Calculated properties

r²SCAN gives Li2MgSi (P-43m) (remark: signs depend on the cell's orientation) a piezoelectric modulus d14 of -2.6 pC/N.
r²SCAN gives Ca2N8Si5 (Cc) (remark: signs depend on the cell's orientation) a piezoelectric modulus d31 of 0.3 pC/N, a piezoelectric modulus d32 of -0.3 pC/N, a piezoelectric modulus d33 of -1.0 pC/N and a piezoelectric modulus d35 of -0.8 pC/N.
r²SCAN+rVV10 and r²SCAN predicts that Ga2InSb3 (Cc) (remark: signs depend on the cell's orientation) has a piezoelectric modulus d11 of -2.1 pC/N, a piezoelectric modulus d12 of 2.1 pC/N, a piezoelectric modulus d13 of -0.1 pC/N, a piezoelectric modulus d15 of -3.3 pC/N, a piezoelectric modulus d24 of -3.0 pC/N and a piezoelectric modulus d26 of 4.1 pC/N.
r²SCAN+rVV10 and r²SCAN predicts that BiInS5Sr2 (Cmc21) (remark: signs depend on the cell's orientation) has a piezoelectric modulus d15 of 15.6 pC/N, a piezoelectric modulus d24 of 8.4 pC/N, a piezoelectric modulus d31 of 1.6 pC/N, a piezoelectric modulus d32 of 6.0 pC/N and a piezoelectric modulus d33 of -3.7 pC/N.
r²SCAN+rVV10 and r²SCAN predicts that As2Ca2Mg (Cmc21) (remark: signs depend on the cell's orientation) has a piezoelectric modulus d15 of 0.9 pC/N, a piezoelectric modulus d24 of -6.9 pC/N, a piezoelectric modulus d31 of 0.5 pC/N, a piezoelectric modulus d32 of -9.9 pC/N and a piezoelectric modulus d33 of 14.3 pC/N.
r²SCAN+rVV10 and r²SCAN gives Cd3HgTe4 (P-4m2) (remark: signs depend on the cell's orientation) a piezoelectric modulus d15 of -5.0 pC/N and a piezoelectric modulus d31 of -2.3 pC/N.
r²SCAN gives O4SnZr (I-4m2) (remark: signs depend on the cell's orientation) a piezoelectric modulus d15 of -0.4 pC/N and a piezoelectric modulus d31 of -1.3 pC/N.
r²SCAN+rVV10 and r²SCAN gives F4OW (I4) (remark: signs depend on the cell's orientation) a piezoelectric modulus d14 of 0.9 pC/N, a piezoelectric modulus d15 of -3.9 pC/N, a piezoelectric modulus d31 of -7.5 pC/N and a piezoelectric modulus d33 of 18.4 pC/N.
r²SCAN+rVV10 and r²SCAN gives Br2NbO (C2) (remark: signs depend on the cell's orientation) a piezoelectric modulus d34 of -4.8 pC/N and a piezoelectric modulus d36 of 1.3 pC/N.
r²SCAN+rVV10 and r²SCAN gives AgGaTeSe (Cc) (remark: signs depend on the cell's orientation) a piezoelectric modulus d31 of 1.1 pC/N, a piezoelectric modulus d32 of -0.9 pC/N, a piezoelectric modulus d33 of 0.0 pC/N and a piezoelectric modulus d35 of 2.4 pC/N.